Simulation summary

compound, space group, theory, average QTAIM charge of Fe [e], average QTAIM charge of Al [e], average QTAIM charge of O [e]
Fe₂AlO₄, "I4̄m2, No. 119", r²SCAN+U, 1.72, 2.56, -1.50